* MnTa$_2$S$_4$Se$_2$ (No. 156), Zr on the Ta site (site 1 of 2), 1/8 substitution: GGA-PBEsol (remark: not the ground state; doubtful: it includes the strain energy of another functional's geometry) substitution energy -0.43 eV
* Ti$_5$Pt$_3$Ni$_2$Ge$_5$ (No. 5), Ga on the Ge site (site 1 of 3), 1/10 substitution: r2SCAN meta-GGA substitution energy 0.69 eV
* SrCaAuSi3 (Fmmm), Sb substituting for Si (site 1 of 2), 1 in 12: HSE06 hybrid DFT substitution energy 0.40 eV
* Zr$_3$GeSi (No. 12), Sn on the Si site, 1/6 substitution: PET-MAD-S 1.6 (machine-learned potential) substitution energy 1.21 eV
* AlB2-type MgB2 (P6/mmm), Cr substituting for Mg, 1 in 8: GGA-PBEsol substitution energy -0.42 eV
* C15 NbCr$_2$ (No. 227), Ru on the Cr site, 1/16 substitution: GGA-PBEsol substitution energy -0.13 eV
* YPd$_9$In$_2$ (No. 123), Ag on the Pd site (site 4 of 4), 1/18 substitution: DFT-LDA (remark: doubtful: it includes the strain energy of another functional's geometry) substitution energy 0.20 eV
* Au$_2$Cu$_2$Sn (No. 127), Pb on the Sn site, 1/6 substitution: optB88-vdW (remark: doubtful: it includes the strain energy of another functional's geometry) substitution energy 0.17 eV